Simulation summary

Crystal & Space group & System & Theory & Remark & Result & measured \\
\hline
PtMg$_{3}$Y & P2$_{1}$/m & - & r²SCAN & - & Y 4d contribution to N(E$_{F}$) in states per eV per Y atom 0.85; Pt 5d contribution to N(E$_{F}$) in states per eV per Pt atom 0.13 & - \\
rutile MoO$_{2}$ & - & - & r²SCAN+U & - & Δa/a (%) per 1% ΔV/V 0.40; Δc/c$_{0}$ in percent at a ΔV/V$_{0}$ of 1% 0.21 & - \\
Pd$_{2}$Y$_{3}$La & Pmc2$_{1}$ & - & r²SCAN & - & ε′(633 nm) -5.0; imaginary part of the dielectric function at 633 nm 17 & - \\
Rb2NaTlP2 & Ibam & - & r²SCAN+rVV10 & - & nearest-neighbour bond length d(Tl–P) 2.71 Å; nearest-neighbour bond length d(Na–P) 2.93 Å; nearest-neighbour bond length d(Rb–P) 3.46 Å & - \\
Tl$_{3}$PS$_{4}$ & Pnma & lattice parameters and atomic positions from r2SCAN+rVV10 & HISS & - & computed band gap 2.85 eV & band gap = 2.0 eV (from S K emission and absorption edges, error 0.2 eV, X-ray emission and absorption) \\
ZnNa$_{3}$B$_{5}$O$_{10}$ & P2$_{1}$/c & - & r²SCAN & - & mean Bader basin volume V$_{Bader}$ of Na 8.9 Å3; mean Bader basin volume V$_{Bader}$ of Zn 10.6 Å3; mean Bader basin volume V$_{Bader}$ of B 1.6 Å3; mean Bader basin volume V$_{Bader}$ of O 16.8 Å3 & - \\
amorphous Si$_{0.66}$La$_{0.22}$Al$_{0.12}$O$_{0.99}$N$_{0.56}$ & - & - & HSE & a learned potential made the glass & computed E$_{g}$ (with band tails) 4.497 eV & - \\
UCdPb$_{2}$O$_{6}$ & P2$_{1}$/c & CB electrons & r²SCAN + SOC & The undoped crystal's own electrons and holes change the coefficient by 10 μV/K or more up to 10¹⁸ per cm³ at 900 K, and the second set's often at heavier doping and lower temperature too. Those values hang on the gap, and on giving electrons and holes the same relaxation time. r2SCAN usually makes a gap too narrow. HSE06 gives these bands a gap of 2.98 eV; The electrons are so heavy that they may hop rather than move in bands, which the calculation assumes & absolute Seebeck coefficient S(T = 600 K) at doping level N = 1e+18 cm⁻³ -820 μV/K; absolute Seebeck coefficient S(T = 600 K) at doping level N = 1e+19 cm⁻³ -621 μV/K; absolute Seebeck coefficient S(T = 600 K) at doping level N = 1e+20 cm⁻³ -423 μV/K; absolute Seebeck coefficient S(T = 600 K) at doping level N = 1e+21 cm⁻³ -220 μV/K & - \\
CaV$_{2}$O$_{6}$·4H$_{2}$O (010) & P-1 & H termination above O (out of OH), H (out of OH), H and O & r²SCAN & - & specific surface energy 0.32 J m⁻² & - \\
ordered ZnIn$_{0.5}$Ga$_{4.5}$ & P6/mmm & - & r²SCAN & - & unscreened Drude plasma energy 7.92 eV; lowest volume plasmon energy E$_{p}$ 13.11 eV; negative of the ratio of the real to the imaginary part of the permittivity at 633 nm 1.5; solar absorptivity of the opaque material 13 %; visible light transmittance of a 10 nm film 10 %; spectral width of the indefinite-permittivity range 0.00 eV & - \\
Sn$_{2}$Pt$_{7}$YGe$_{2}$ & I4/mmm & - & r²SCAN & - & atomic volume 19.8 Å^3/atom & - \\
tetragonal ZrFeGe2 & P4/nmm & - & r²SCAN & - & bulk elastic modulus 127 GPa & - \\